First-principles data

TiSiO4 in Pmma by vdW-DF-cx => unit-cell volume (Z = 2) 249.2 Å³